DFT results

| Formula | Space group | System | Functional | Lowest optical phonon at the zone centre (negative if imaginary) [cm⁻¹] |
|---|---|---|---|---|
| h-boron nitride | P6$_3$/mmc | - | r2SCAN+rVV10 | 52.96 |
| Cs3Rb5Se4 | Pm | on the lattice of Cs3Rb5Te4 | r²SCAN | 18.89 |
| Ga4PSb3 | P3m1 | on the lattice of In4PSb3 | PET-OMat-S (machine-learned potential) | 37.55 |
| monoclinic LaHgHfP$_3$ | P2$_1$/m | - | r²SCAN | -119.7 |